With r2SCAN meta-GGA, we obtain for hexagonal La3ZnAlS7 (space group P63) a ∂Eg/∂p of -43.5 meV/GPa, a theoretical volume deformation potential of the band gap aV of 2.50 eV, a theoretical direct-gap volume deformation potential aV of 2.35 eV and a B of 57.4 GPa.